With HSE06, we obtain for PuOs₂Ge₂ (I4/mmm) a unit cell volume (Z = 2) of 180.9 Å³.

With HSE06, we obtain for Ba₂SrTiSn₂O₉ (P-3m1) a cell volume V (Z = 1) of 199.2 Å³.